Ba3LaTa3O12 in R3m
functional: r2SCAN meta-GGA
principal component of the electric field gradient at the lanthanum site: -4.16 ×10²¹ V/m²
lanthanum electric field gradient (EFG) asymmetry parameter: 0.00
size of the La NMR quadrupolar coupling CQ: 20.7 MHz
highest nuclear quadrupole resonance frequency of lanthanum: 4.44 MHz

Sr3GeSe4 in Pmm2
functional: r2SCAN+rVV10 and r2SCAN
electron Fröhlich coupling constant: 3.15
Eb (electron polaron): 57 meV
dimensionless Fröhlich hole–phonon coupling constant: 3.38
E_bind of the hole polaron: 61 meV
averaged LO-phonon energy ELO: 17 meV

Zr2FePdBi2 in I-42d
functional: r2SCAN meta-GGA
cv at 298 K: 0.187 kJ/(kg K)

Y2GaTe in Cmcm, (101) surface, ending in Y2GaTe over Y2GaTe
functional: r2SCAN+rVV10
average surface stress (fxx + fyy)/2 (positive in tension): 1.2 N/m

La2YScO6 in P21/c, holes
functional: HSE06 + SOC
S at carrier concentration 1e+18 cm⁻³ and T = 600 K: 807 μV K⁻¹
S at carrier concentration 1e+19 cm⁻³ and T = 600 K: 609 μV K⁻¹
S at carrier concentration 1e+20 cm⁻³ and T = 600 K: 411 μV K⁻¹
S at carrier concentration 1e+21 cm⁻³ and T = 600 K: 217 μV K⁻¹

a-Ba0.6In0.4O1.2/4H-SiC
functional: dielectric-dependent PBE0
remark: a learned potential made the glass
calculated Eg of the dielectric: 3.709 eV

Ni9Ga2Te in P4/mmm
functional: r2SCAN meta-GGA
total DOS at the Fermi energy calculated with SOC: 0.63 per eV per atom

antiferroelectric PbZrO3(001)/defect chalcopyrite ZnAl2Te4(001), lattice match 2
functional: r2SCAN+rVV10
work of separation (WoS): 1.34 J m-2
shortest nearest-neighbour distance across the interface: 1.78 Å
interfacial dipole energy: -2.30 eV

rhombohedral antimony(III) telluride, [1-100] axis strained uniaxially by -1.6%
functional: DFT-LDA
calculated energy gap: 0.00 eV
measured: unstrained Sb2Te3 (R-3m): band gap = 0.3 eV (300 K)

MgZrIrCu in F-43m
functional: r2SCAN meta-GGA
unscreened intraband plasma energy: 4.67 eV
lowest plasmon frequency: 13.97 eV
αs (opaque sample): 44 %
light transmittance τv of a 10 nm layer: 34 %
average interband contribution to Im(ε) in the 800–2500 nm range: 32

ordered Ge0.1875Si0.8125 in C2, neutral vacant silicon site (site 4 of 7), 48 atoms per supercell
functional: DFT-LDA
calculated energy gap between occupied and unoccupied states: 0.000 eV

AgGaGeSe4 in I-4
functional: vdW-DF-cx
remark: doubtful: it includes the strain energy of another functional's geometry
formation energy: -0.31 eV atom⁻¹

Ti5Ge3 in P63/mcm
functional: r2SCAN meta-GGA
phonon cutoff energy: 47 meV

3R-molybdenum disulphide in R3m
functional: r2SCAN and r2SCAN+rVV10
εs: 11.9
measured: MoS2 (2H, P63/mmc): static permittivity = 6.28 (along c, infrared reflectivity)

EuFe2Br8 in C2/m
functional: r2SCAN+U
Néel temperature: 46 K
magnetic transition temperature (MFA): 84 K
Weiss constant θ: -92 K
magnon band width: 8.9 meV
spin-wave velocity vsw (maximum): 3.5 km s⁻¹
slowest spin-wave velocity vsw: 2.1 km s⁻¹

magnesium boron nitride (Mg3BN3) in P4/mmm, ε_biax = +2% in the (001) plane
functional: revPBE0
calculated min. direct gap: 2.054 eV

ordered In0.75Ga0.25Bi in P-43m, zinc incorporated on the gallium sublattice, 1 of 4 replaced
functional: r2SCAN meta-GGA
electronic density of states near the Fermi level (within about 0.4 eV): 0.410 states/eV per atom

KYVBr6 in P-31c
functional: r2SCAN+U+rVV10
energy above the ground-state hull: 30 meV atom⁻¹
density: 3.68 g/cc

CdIrCl6 in C2, 193Ir Mössbauer spectrum
functional: r2SCAN+rVV10
chemical isomer shift of Ir relative to iridium metal: -1.11 mm/s

Ga2GeTe in I-42d, at 4 GPa
functional: DFT-LDA
lowest zone-center optical phonon frequency (negative if imaginary): 47.77 1/cm

CaY2O4 in Fd-3m, (1 0 0) facet, terminated by a half-occupied layer of Ca over 2 O
functional: r2SCAN meta-GGA
average surface energy: 1.07 J m-2
energy of occupied surface states above the valence band maximum: 0.45 eV
unoccupied surface-state depth (Ec − Ess): 0.54 eV
mean surface stress (fxx + fyy)/2 (tension positive): 0.5 N/m

Ba2CuB2O6 in R-3m
functional: DFT (PBEsol)
formation energy: -2.37 eV atom⁻¹

C8H28Cl8N4O2Sn in P-1
functional: r2SCAN+rVV10 shifted to the HSE06 gap
direct absorption onset at α = 1 μm⁻¹: 4.67 eV
calculated excess of the optical onset over the energy gap: 0.14 eV
direct absorption onset at α = 10 μm⁻¹: 4.91 eV
absorption coefficient at 589 nm from direct transitions: 0.00 per μm
maximum theoretical PV efficiency for a 0.5-micrometer-thick absorber (direct absorption only): 0.0 %

Li11Nb12O36 in P1
functional: r2SCAN meta-GGA
elastic stiffness constant C11: 192 GPa
elastic stiffness constant C12: 71.7 GPa
elastic stiffness constant C13: 51.2 GPa
elastic stiffness constant C22: 227 GPa
elastic stiffness constant C23: 70.1 GPa
elastic stiffness constant C33: 198 GPa